Calculations on hexagonal Sc2GeSe [#194] with MACE-MPA-0 (machine-learned potential) yield a wavenumber of the lowest-lying optical phonon at the Brillouin zone centre (negative if imaginary) of 75.07 cm^-1.
Calculations on tetragonal CaZn2Ag2 [#139] with PBEsol yield a wavenumber of the lowest-lying optical phonon at the Brillouin zone centre (negative if imaginary) of 89.25 cm^-1, a basal-plane ρ_e-ph at 300 K of 9.701 μΩ·cm, a ρ_c (phonon-limited, 300 K) of 8.818 μΩ·cm, a λ of 0.335 and a mean free path l_e of conduction electrons at 300 K of 11.56 nm.
Calculations on orthorhombic PbTi2SnO6 [#38] (+3.6% (001) biaxial strain, out-of-plane dimension fixed) with r2SCAN yield a wavenumber of the lowest-lying optical phonon at the Brillouin zone centre (negative if imaginary) of 51.14 cm^-1, an average high-frequency dielectric constant of 5.567 and a zero-frequency electronic refractive index (directional average) of 2.360.
Calculations on KN3 [R-3m] with PET-MAD-S 1.6 (machine-learned potential) yield a wavenumber of the lowest-lying optical phonon at the Brillouin zone centre (negative if imaginary) of 138.4 cm^-1.
Calculations on orthorhombic Mo2Sn3Sb [#42] with PET-OMat-S (machine-learned potential) yield a wavenumber of the lowest-lying optical phonon at the Brillouin zone centre (negative if imaginary) of 98.48 cm^-1.
With PET-MAD-S 1.6 (machine-learned potential), we obtain for monoclinic In4As2NP [#8] (at a pressure of 0.5 GPa) a wavenumber of the lowest-lying optical phonon at the Brillouin zone centre (negative if imaginary) of 44.01 cm^-1.
Calculations on orthorhombic In3GaP3As [#38] (+1% (001) biaxial strain) with r2SCAN yield a wavenumber of the lowest-lying optical phonon at the Brillouin zone centre (negative if imaginary) of 54.53 cm^-1.
With r2SCAN, we obtain for tetragonal RuSi2 [#123] a wavenumber of the lowest-lying optical phonon at the Brillouin zone centre (negative if imaginary) of 208.3 cm^-1.
With PET-OMAD-S (machine-learned potential), we obtain for hexagonal LaAuPb [#186] a wavenumber of the lowest-lying optical phonon at the Brillouin zone centre (negative if imaginary) of 51.54 cm^-1.
Calculations on CuAl2Si [P63/mmc] with PBEsol yield a wavenumber of the lowest-lying optical phonon at the Brillouin zone centre (negative if imaginary) of -51.75 cm^-1.
Calculations on monoclinic PdAu4Sn [#12] (+2.25% (010) biaxial strain, out-of-plane dimension fixed) with PBEsol yield a wavenumber of the lowest-lying optical phonon at the Brillouin zone centre (negative if imaginary) of 35.18 cm^-1.
Calculations on Zr2Ti2GeSi [P4mm] (+1% biaxial strain in the (001) plane) with PBEsol yield a wavenumber of the lowest-lying optical phonon at the Brillouin zone centre (negative if imaginary) of 128.1 cm^-1.
With PBEsol, we obtain for Na2Li4AsSb [Pmm2] a wavenumber of the lowest-lying optical phonon at the Brillouin zone centre (negative if imaginary) of 77.02 cm^-1.
Calculations on HfWSi [Ima2] with PBEsol yield a wavenumber of the lowest-lying optical phonon at the Brillouin zone centre (negative if imaginary) of 108.6 cm^-1, a λ of 0.282 and a mean free path l_e of conduction electrons at 300 K of 5.867 nm.
Calculations on monoclinic Zn3AsBr3 [#6] with r2SCAN yield a wavenumber of the lowest-lying optical phonon at the Brillouin zone centre (negative if imaginary) of 41.87 cm^-1, an average high-frequency dielectric constant of 4.696 and a zero-frequency electronic refractive index (directional average) of 2.167.
Calculations on monoclinic Y2SnS4 [#12] with LDA yield a wavenumber of the lowest-lying optical phonon at the Brillouin zone centre (negative if imaginary) of 50.10 cm^-1.
Calculations on C5N4 [R3c] (at 2 GPa) with rVV10 yield a wavenumber of the lowest-lying optical phonon at the Brillouin zone centre (negative if imaginary) of 75.96 cm^-1.
With SevenNet-l3i5 (machine-learned potential), we obtain for monoclinic SrRuO4F [#12] (lattice parameters set to CaRuO4F values) a wavenumber of the lowest-lying optical phonon at the Brillouin zone centre (negative if imaginary) of -63.66 cm^-1.
With PET-OMat-S (machine-learned potential), we obtain for TiIr [Pnma] a wavenumber of the lowest-lying optical phonon at the Brillouin zone centre (negative if imaginary) of 74.11 cm^-1.
Calculations on ZrTe [P-6m2] (+1.6% biaxial strain in the (10-10) plane) with LDA yield a wavenumber of the lowest-lying optical phonon at the Brillouin zone centre (negative if imaginary) of 198.9 cm^-1.
Calculations on Ta2AlC MAX phase [#194] (+1.2% (10-10) biaxial strain) with PBEsol yield a wavenumber of the lowest-lying optical phonon at the Brillouin zone centre (negative if imaginary) of 61.48 cm^-1.
With PBEsol, we obtain for CaAg2SeTe [P3m1] a wavenumber of the lowest-lying optical phonon at the Brillouin zone centre (negative if imaginary) of 55.30 cm^-1.
With PET-OMat-S+D3(BJ) (machine-learned potential), we obtain for trigonal InGa3Te2S2 [#156] (at a pressure of 6 GPa) a wavenumber of the lowest-lying optical phonon at the Brillouin zone centre (negative if imaginary) of 31.04 cm^-1.
With PBEsol, we obtain for FeGa2Si [P63/mmc] (-3.6% biaxial strain in the (0001) plane, other dimensions held) a wavenumber of the lowest-lying optical phonon at the Brillouin zone centre (negative if imaginary) of 115.8 cm^-1.